Simulation summary

- mercury difluoride in #225: r2SCAN conventional cell volume (12 atoms) 170.8 Å³
- Li3Fe(BO3)2 in #2: r2SCAN+U unit cell volume (24 atoms) 236.4 Å³